Computed values

When Co3NiBaO8 (R-3m) is calculated with r2SCAN+U, the magnetisation is 0.066 T.
We ran r2SCAN on PtIrLa4 (C2/m) and found that its mean Bader basin volume (La) is 29.3 Å³, its mean Bader basin volume (Ir) is 37.1 Å³ and its mean Bader basin volume (Pt) is 37.7 Å³.
When RhCuTl2Br6 (Fm-3m) is calculated with r2SCAN+rVV10, the field gradient Vzz (Tl) is 0.00 ×10²¹ V/m², the field gradient Vzz (Cu) is 0.00 ×10²¹ V/m², the field gradient Vzz (Rh) is 0.00 ×10²¹ V/m², the field gradient Vzz (Br) is 43.5 ×10²¹ V/m², the field gradient's asymmetry (Br) is 0.00 and the quadrupole coupling size (Br) is 324 MHz.
We ran r2SCAN+rVV10 with HSE06 band edges on TlCl (110) (Pm-3m) deposited on Ga2O3 (01-12) (R-3c) and found that its valence offset (film less substrate) is 1.55 eV and its conduction offset (film less substrate) is -0.81 eV.
We ran r2SCAN on Ca4YO(BO3)3 (Cm) (remark: signs depend on the cell's orientation) and found that its ions' part of the Pockels coefficient (r62) is -0.67 pm/V, its ions' part of the Pockels coefficient (r33) is 0.82 pm/V, its ions' part of the Pockels coefficient (r21) is -0.28 pm/V, its ions' part of the Pockels coefficient (r31) is 0.61 pm/V, its ions' part of the Pockels coefficient (r42) is -0.48 pm/V and its ions' part of the Pockels coefficient (r11) is 0.68 pm/V.
When Sc2Hg4Zn (P4/mmm) is calculated with PBEsol, the formation energy is -0.3 eV/atom.
We ran diffusion Monte Carlo on cohesion (with LDA's fixed nodes) on elpasolite (AlNaK2F6) and found that its cohesive energy by diffusion Monte Carlo is 4.694 eV per atom.
When Al2Y5As (I4/mcm) is calculated with r2SCAN (remark: metallic, and in good metals electrons carry most of the heat), the bulk over shear modulus is 1.97, the longitudinal sound speed is 4.53 km/s, the transverse sound speed is 2.49 km/s, the mean sound speed is 2.77 km/s, the Debye temperature is 280 K and the minimum lattice thermal conductivity is 0.61 W/(m K).